Compound & Space group & System & Theory & Direction-averaged lattice thermal conductivity κL at 300 K from dispersion-corrected r2SCAN [W m-1 K-1] & Minimum principal component of κph(300 K) from the BTE at the r²SCAN level [W m-1 K-1] & κL anisotropy (max/min) at 300 K from the r²SCAN phonon BTE & Average phonon linewidth-to-frequency ratio at 300 K from the Boltzmann transport equation with r2SCAN [%] & Coherence fraction κC/(κP + κC) at 300 K from r2SCAN BTE calculations [%] \\
\hline
Ba2OBr2 & Ibam, no. 72 & temperature: 300 & Boltzmann equation in r2SCAN+rVV10 & 1.16 & 0.74 & 2.38 & 3.4 & 12 \\